La2RuCuN [P4/mmm]
functional: DFT (r2SCAN)
formation energy relative to the convex hull: 110 meV per atom
cohesive energy: 5.18 eV atom⁻¹
DOS at the Fermi level: 0.39 per eV per atom
Sommerfeld parameter γ from the bare DOS at EF: 4.55 mJ/(mol K²)
mass density: 7.28 g cm⁻³

Ti2NbIr9 [P-3m1]
functional: PET-OMAD-S (machine-learned potential)
average linear thermal expansion coefficient at 300 K: 7.667 ppm/°C
Grüneisen parameter at 300 K: 2.455
CP(T = 300 K): 289.0 J/(mol K)
S(298.15 K): 398.4 J/(mol K)